formula, space group, system, functional, remark, result
BiSc4Te3, I4/mmm, -, r2SCAN+rVV10, -, ħω_p 4.12 eV; Fermi velocity vF (rms) 5.17 ×10⁵ m/s; figure of merit ρ0λ 15.7 ×10⁻¹⁶ Ω m²; minimum plasma frequency 3.30 eV; maximum plasma frequency 4.48 eV; ρλ product along the best axis 13.7 ×10⁻¹⁶ Ω m²
tetragonal Mg11V5O16, P4/mmm, -, r2SCAN+U, -, shear modulus 118 GPa; elastic modulus (E) 288 GPa
triclinic Ag2CdZn3Ga2S8, P1, vacancy on the Cd sublattice, r2SCAN with HSE06 band edges, further charges may be stable, ε(-/2-) − Ev 1.05 eV; Ec − ε(-/2-) 1.61 eV
BaGa2(P2O7)2, P-1, -, r2SCAN + SOC, -, VB spin splitting 0.00 meV; valence-band spin-splitting strength αv 0.00 eV Å; spin splitting of the conduction band 0.00 meV; k-linear conduction-band spin-splitting coefficient 0.00 eV Å